{"formula": "BaSiO3", "sg": "Cmc21", "xc": "r²SCAN+rVV10", "unit cell volume (20 atoms) [Å³]": 315.6, "volume per atom [Å³]": 15.78}
{"formula": "VTi3C3N", "sg": "Cm", "xc": "PET-OMAD-S (machine-learned potential)", "unit cell volume (16 atoms) [Å³]": 150.6}
{"formula": "Pt4RhFe", "sg": "Amm2", "xc": "r²SCAN", "remark": "doubtful", "unit cell volume [Å³]": 176.9, "number of atoms in the cell": 12}
{"formula": "Ni2NbSi2", "sg": "I4/mmm", "xc": "HSE", "unit cell volume [Å³]": 126.6, "number of atoms in the cell": 10}
{"formula": "Co5IrTa2", "sg": "Amm2", "xc": "DFT-LDA", "unit cell volume (Z = 2) [Å³]": 190.7}
{"formula": "A15 SnZr3", "xc": "PET-MAD-S 1.6 (machine-learned potential)", "unit cell volume [Å³]": 179.4, "number of atoms in the cell": 8}
{"formula": "Mo2Co5NiAl4", "sg": "I4/mmm", "xc": "GGA-PBEsol", "unit cell volume [Å³]": 281.1, "number of formula units Z": 2}
{"formula": "Pb2Ca", "sg": "P-3m1", "xc": "optB86b-vdW", "unit cell volume [Å³]": 94.98, "number of formula units Z": 1}
{"formula": "fcc metallic silver", "xc": "EAM (force field)", "unit cell volume [Å³]": 68.39, "number of atoms in the cell": 4}
{"formula": "AuCuGa2Te3Se", "sg": "Cm", "xc": "r²SCAN+SOC", "unit cell volume (Z = 2) [Å³]": 435.5}
{"formula": "Cd4Te3Se", "sg": "P-43m", "xc": "HSE06+D3", "unit cell volume [Å³]": 255.8, "number of formula units Z": 1}
{"formula": "SrMo2O4(AsO4)2", "sg": "P21/c", "xc": "r²SCAN", "unit cell volume (34 atoms) [Å³]": 476.7}
{"formula": "Nb2Gd2SrO9", "sg": "Cmc2_1", "xc": "PBE+U", "unit cell volume (56 atoms) [Å³]": 796.3}
{"formula": "Sr3RuSb2O6", "sg": "P-3m1", "xc": "MACE-MPA-0 (machine-learned potential)", "unit cell volume (Z = 1) [Å³]": 194.6}
{"formula": "AlGaN2", "sg": "R3m", "xc": "GGA-PBE", "unit cell volume (hexagonal axes, 12 atoms) [Å³]": 134.4}
{"formula": "GeO2 (germanium(IV) oxide)", "sg": "C2/c", "xc": "PET-OMAD-S (machine-learned potential)", "unit cell volume (Z = 8) [Å³]": 380.4, "volume per atom [Å³]": 15.85}
{"formula": "Ta3NiS6", "sg": "P6_322", "xc": "r²SCAN+rVV10", "unit cell volume (Z = 2) [Å³]": 340.6, "volume per atom [Å³]": 17.03}
{"formula": "InAlCuAgSe4", "sg": "I-4", "xc": "HSE03", "unit cell volume [Å³]": 397.8, "number of formula units Z": 2}
{"formula": "NbSnS3Se", "sg": "Pm", "xc": "rVV10", "unit cell volume [Å³]": 142.4, "number of formula units Z": 1, "volume per atom [Å³]": 23.74}
{"formula": "NaLi2CoF6", "sg": "P1", "xc": "r²SCAN+U", "unit cell volume (10 atoms) [Å³]": 105.9}
{"formula": "ZnCuAs", "sg": "P6_3mc", "xc": "GGA-PBEsol", "unit cell volume [Å³]": 105.3, "number of formula units Z": 2}
{"formula": "Hf3ZrC4", "sg": "Pm-3m", "xc": "r²SCAN", "unit cell volume (8 atoms) [Å³]": 101.1}
{"formula": "Nb2Ru", "sg": "P-3m1", "xc": "PET-OMat-S (machine-learned potential)", "unit cell volume [Å³]": 100.2, "number of atoms in the cell": 6}
{"formula": "CsRbNpBr6", "sg": "P-31c", "xc": "r²SCAN+U", "unit cell volume [Å³]": 791.1, "number of atoms in the cell": 18}
{"formula": "Sn2Cu", "sg": "Fm-3m", "xc": "r²SCAN", "unit cell volume (12 atoms) [Å³]": 265.6}
{"formula": "CoTe2O5", "sg": "Pbcn", "xc": "r²SCAN+U", "unit cell volume [Å³]": 470.4, "number of atoms in the cell": 32}
{"formula": "YGe2Br4F3", "sg": "P-6m2", "xc": "r²SCAN+rVV10", "unit cell volume (Z = 1) [Å³]": 265.3}
{"formula": "MgBaSi", "sg": "P6_3/mmc", "xc": "GGA-PBEsol", "unit cell volume [Å³]": 174.3, "number of atoms in the cell": 6}
{"formula": "Sn3GeO8", "sg": "Cmmm", "xc": "r²SCAN", "unit cell volume [Å³]": 272.6, "number of formula units Z": 2}
{"formula": "PdCaCsF6", "sg": "Imma", "xc": "r²SCAN", "unit cell volume (36 atoms) [Å³]": 620.6, "volume per atom [Å³]": 17.24}
{"formula": "WHfO5", "sg": "Pmc2_1", "xc": "MACE-MPA-0 (machine-learned potential)", "unit cell volume (Z = 2) [Å³]": 251.5}
{"formula": "Cd3MgSeTe3", "sg": "P3m1", "xc": "r²SCAN", "unit cell volume (8 atoms) [Å³]": 266.0, "volume per atom [Å³]": 33.25}